According to PBEsol, the (001) surface plane of YNi4Sn6 (I-42m) (t_film = 13.9 Å) has a surface energy of 0.69 J/m².

At the r2SCAN+rVV10 level, SiC(110) (F-43m) on GeTe(11-20) (R3m) shows a work of separation of 2.14 J/m², a shortest distance across of 2.02 Å and an interface dipole of 0.672 eV.

At the r²SCAN level, BaIr2Si2 (Fddd) shows a field gradient Vzz (Ba) of 11.5 ×10²¹ V/m², a field gradient's asymmetry (Ba) of 0.56, a quadrupole coupling size (Ba) of 65.7 MHz, a highest NQR line (Ba) of 34.6 MHz, a field gradient Vzz (Si) of 5.05 ×10²¹ V/m² and a field gradient's asymmetry (Si) of 0.60.

According to r²SCAN, the (2-1-16) surface plane of LiNbF6 (R-3) (outermost layer a half layer of F, subsurface F, 2 F, LiNb, a half layer of F and F) has an outer atoms move out from slab middle (F) of 0.09 Å.

According to r2SCAN+rVV10, the (103) surface plane of Sc3As2S (Immm) has a surface energy of 0.86 J/m².

According to r2SCAN+rVV10, the (001) surface plane of K2NiF4-type Sr2TiO4 has a surface energy of 0.91 J/m².

At the r2SCAN+rVV10 level, Sn3NbTe5 (P3) shows a volume of 31.6 Å³ per atom.

At the r²SCAN level, Sr5V3O12Br (P6_3/m) shows a highest polar longitudinal frequency of 907 cm-1.